Calculated properties

Cu4In3AlSe8 (P1), (001) facet, Cu-terminated, with Se beneath, from the bulk band edges | HSE | surface ionization energy 5.71 eV
Cu2Ga2TeSe3 (C2) | r²SCAN | shear modulus 31 GPa | Young's modulus 80 GPa
Ba4CaBi2O2 (P4/mmm) | r²SCAN | calculated band gap 0.43 eV
Sc4Pt7Ga6 (Im-3m) | r²SCAN | elastic constant (C11) 275 GPa | elastic constant (C12) 102 GPa | elastic constant (C44) 90.6 GPa
C10H12O14Y2 (P-1), electrons | HSE06 + spin-orbit coupling (remark: The electrons are so heavy that they may hop rather than move in bands, which the calculation assumes) | highest power factor over relaxation time (300 K) 0.48 ×10¹⁰ W/(m K² s) | highest power factor over relaxation time (600 K) 0.25 ×10¹⁰ W/(m K² s) | highest power factor over relaxation time (900 K) 0.17 ×10¹⁰ W/(m K² s)
MoTe4Br (P-1), holes | HSE06 + spin-orbit coupling | Seebeck coefficient at 600 K (doping 1e+18 per cm³) 666 μV/K | Seebeck coefficient at 600 K (doping 1e+19 per cm³) 468 μV/K | Seebeck coefficient at 600 K (doping 1e+20 per cm³) 272 μV/K | Seebeck coefficient at 600 K (doping 1e+21 per cm³) 91 μV/K
Fe6GeB2 (C2/m), (22-1) facet | r²SCAN | surface energy 2.01 J/m²
zinc-blende GaP (F-43m), P on Ga's site | HSE | emission width at 300 K (electron capture at charge +2) 0.31 eV